Task: estimate the PET-MAD-S 1.6 (machine-learned potential) result for AlGa3P4 (P-43m).
Answer: volume of the unit cell 162.5 Å³, number of formula units Z 1 and volume per atom 20.32 Å³

Task: estimate the PET-MAD-S 1.6+D3(BJ) (machine-learned potential) result for tetragonal Ga2S5 (I4/m).
Answer: volume of the unit cell 285.2 Å³, number of formula units Z 2 and volume per atom 20.37 Å³

Q: What does PBEsol give for Ba2YInSe5 (Cmc21)?
A: The volume of the unit cell is 1044 Å³ and the number of atoms in the cell is 36.

Task: estimate the PBEsol result for tetragonal AgCuIn2Se4 (I-4).
Answer: volume of the unit cell 410.0 Å³ and number of atoms in the cell 16

Task: estimate the PBEsol result for triclinic Li6CdZn5V5SbO24 (P1).
Answer: volume of the unit cell 561.1 Å³, number of formula units Z 1 and volume per atom 13.36 Å³

Q: What does rev-vdW-DF2 give for orthorhombic Mo2SeTe3 (Pmn21)?
A: The volume of the unit cell is 292.9 Å³, the number of atoms in the cell is 12 and the volume per atom is 24.41 Å³.

Q: What does r2SCAN+rVV10 give for orthorhombic HC(NH2)2SnBr3 (Amm2)?
A: The volume of the unit cell (Z = 2) is 416.6 Å³.

Task: estimate the r2SCAN result for tetragonal CaScCu2 (P4/mmm).
Answer: volume of the unit cell 77.68 Å³ and number of formula units Z 1

Task: estimate the r2SCAN result for monoclinic Sc3Pt7Si4 (C2/m).
Answer: volume of the unit cell 444.9 Å³ and number of atoms in the cell 28

Q: What does HSE06 give for Mg2Zn3Se3TeS (Cm)?
A: The volume of the unit cell is 496.4 Å³ and the number of formula units Z is 2.

Q: What does PBEsol give for hexagonal Ti6AgTe2 (P-62m)?
A: The volume of the unit cell (Z = 1) is 160.7 Å³.

Task: estimate the PBE result for tetragonal BaPbZr2O6 (P4/mmm).
Answer: volume of the unit cell (10 atoms) 149.2 Å³